Computed values

r2SCAN predicts that Cu3Ga4 (space group C2/m) has an interband ε2 (0.5 eV) of 105, an interband ε2 (0.75 eV) of 57, an interband ε2 (1 eV) of 38, an interband ε2 (1.25 eV) of 28, an interband ε2 (1.5 eV) of 25 and an interband ε2 (2 eV) of 27.
r2SCAN predicts that BaSr$_6$Mg$_2$ (space group C2/m) has a mean Bader charge (Ba) of 0.82 e, a mean Bader charge (Sr) of 0.53 e and a mean Bader charge (Mg) of -2.00 e.
HSE06 gives Ba$_2$TiVS$_6$ (space group C2/m) a calculated least direct gap of 0.31 eV.
r2SCAN gives fergusonite SmNbO$_4$ (temperature: 300 K) a lattice thermal conductivity of 4.1 W/(m K), an isotopically pure lattice thermal conductivity of 4.1 W/(m K), a lattice thermal conductivity in 100 nm grains of 3.2 W/(m K), a lattice thermal diffusivity of 1.7 mm²/s, an isochoric heat capacity of 2.45 MJ/(m³ K) and a heat capacity weighted anharmonic linewidth percent of frequency of 2.6.